| Compound | Symmetry | Method | Result |
|---|---|---|---|
| B2 ScRu | #221 | DFT-r2SCAN | unit-cell volume 32.75 Å³; number of atoms in the cell 2; volume per atom 16.37 Å³ |
| Mg2AgAuSe4 | Cmmm | DFT-r2SCAN | unit-cell volume (16 atoms) 376.4 Å³; volume per atom 23.52 Å³ |
| NbSi2C3 | P3m1 | DFT-PBEsol | unit-cell volume (6 atoms) 69.21 Å³ |
| Nb2Pt | P4/nmm | DFT-HSE06 | unit-cell volume (Z = 2) 102.2 Å³ |
| Rh | - | GFN1-xTB (tight binding) | unit-cell volume 56.89 Å³; number of atoms in the cell 4; volume per atom 14.22 Å³ |
| La3Ni2Ge2 | Immm | DFT-HSE06 | unit-cell volume 332.0 Å³; number of formula units Z 2; volume per atom 23.72 Å³ |
| ScHfTi₅Nb | #38 | MACE-MPA-0 (machine-learned potential) | unit-cell volume 296.6 Å³; number of atoms in the cell 16; volume per atom 18.54 Å³ |
| Mg₃Hg₃Se₂S₄ | #8 | PET-MAD-S 1.6 (machine-learned potential) | unit-cell volume (Z = 2) 614.1 Å³ |